We ran r²SCAN+U on CrGaO6Te [P42nm] and found that its Pugh's ductility index (B/G) is 1.87, its longitudinal wave velocity is 7.82 km/s, its S-wave velocity V_S is 4.37 km/s, its average elastic wave velocity v_m is 4.86 km/s, its Θ_D is 663 K and its theoretical minimum κ_L is 1.9 W/(m·K).